r²SCAN run on Ti₃Sc₄O₁₂ (P1) finished: electron effective mass = 4.50 m_0
r²SCAN run on LiLaC₂O₆ (C2/c) finished: electron effective mass = 18.00 m_0
HISS+SOC run on Tl3Cd2Cl7 (I4/mmm) finished: electron effective mass = 0.44 m_0
r²SCAN run on Rh₃PdK₃O₈ (R-3m) finished: electron effective mass = 2.00 m_0